Simulation summary

formula	space group	theory	remark	result
Cs₂PtC₂	P-3m1	PET-OMat-S (machine-learned potential)	-	conventional cell volume 150.0 Å³; number of atoms in the cell 5
MoSnTe₄	P3m1	rVV10	-	unit cell volume (6 atoms) 180.5 Å³; volume per atom 30.08 Å³
AgCu₂Pt	I-4m2	DFT-LDA	-	unit cell volume 106.6 Å³; number of formula units Z 2
CuAlGaS₃Br	Cm	r²SCAN	-	unit-cell volume (14 atoms) 302.1 Å³
wolframite-type InNbO₄	-	r²SCAN	-	cell volume V (12 atoms) 145.5 Å³; volume per atom 12.13 Å³
BaPH	R3m	HSE06+D3	-	unit cell volume (hexagonal axes) 210.2 Å³; number of atoms in the cell 9
Ba₄Sr₃Zn	P4/mmm	r²SCAN+rVV10	-	unit cell volume (Z = 1) 423.4 Å³
In₂BiAs	I-42d	r²SCAN+rVV10	-	unit cell volume (Z = 4) 521.4 Å³; volume per atom 32.59 Å³
Ga₄AlB₃As₈	Pmm2	GGA-PBEsol	-	unit cell volume 305.1 Å³; number of atoms in the cell 16
Mo₄S₃Te₄Se	Pm	DFT-LDA	-	unit-cell volume (12 atoms) 256.2 Å³; volume per atom 21.35 Å³
VRh	Pm-3m	DFT-LDA	-	unit cell volume (Z = 1) 26.36 Å³
Rb₃AsS₄	I-43m	revTPSS	-	unit-cell volume (Z = 2) 523.6 Å³
NdIrSb	I41md	GGA-PBEsol	-	cell volume 281.3 Å³; number of formula units Z 4
Zr₃Ti₃GeSi₂	P-62m	PET-OMAD-S (machine-learned potential)	-	volume of the unit cell 156.5 Å³; number of formula units Z 1
RbCrF₆	R-3	HSE	doubtful	cell volume V (hexagonal axes, Z = 3) 394.9 Å³; volume per atom 16.45 Å³
CsSbH	C2/m	GGA-PBEsol	-	cell volume V 388.5 Å³; number of atoms in the cell 12; volume per atom 32.37 Å³
Rb2LaYTe4	P2/m	r²SCAN+D3(BJ)-ATM	-	unit cell volume 310.5 Å³; number of atoms in the cell 8
NaMnO4	I41/a	r²SCAN	-	volume of the conventional unit cell (Z = 4) 309.4 Å³
Fr₂AgInCl₆	Fm-3m	GGA-PBEsol	-	unit cell volume (Z = 4) 1136 Å³; volume per atom 28.39 Å³
CuBe₂AlTe₄	I-42m	HSE06+D3	-	cell volume V (16 atoms) 379.5 Å³
Ac₃Cu₄Si₄	Immm	r²SCAN	-	unit cell volume (Z = 6) 1381 Å³
YGe₃	Cmcm	DFT-LDA	-	conventional cell volume (16 atoms) 311.5 Å³
Ca₂Mg₃ZnAs₂P₂	Pm	r²SCAN	-	unit-cell volume (10 atoms) 216.7 Å³
UFeZn₂	P2₁/m	r²SCAN	-	volume of the unit cell 131.5 Å³; number of atoms in the cell 8; volume per atom 16.44 Å³